DFT results

Within LDA, Co$_{4}$NbTa$_{3}$Ge$_{4}$ (P-43m) is found to have a mean high-frequency relative permittivity of 20.39, an orientationally averaged refractive index in the long-wavelength limit of 4.516 and a refractive index difference n$_{e}$ − n$_{o}$ of 0.000.